Crystal; Functional; out-of-plane interlayer force constant per unit area [GPa/nm]; Shear stiffness K_s [GPa/nm]; Vertical gap between the layers' outermost atomic centres [angstrom]
bilayer Cu2WS4; r2SCAN+rVV10; 53.9; 24.4; 2.50